Simulation summary

crystal, symmetry, theory, energy of the lowest d-d exciton by the Bethe-Salpeter equation [eV]
AlVBO4, Pnma, the spin-polarised Bethe-Salpeter equation (on G0W0's levels from HSE06), 1.03